{"compound": "orthorhombic VNF", "space_group": "#65", "method": "MACE-MPA-0 (machine-learned potential)", "remark": "not the ground state", "cell volume V (12 atoms) [Å³]": 134.5}
{"compound": "monoclinic BaSiSe3", "space_group": "#12", "method": "MS-PBEl", "cell volume V (Z = 4) [Å³]": 617.9}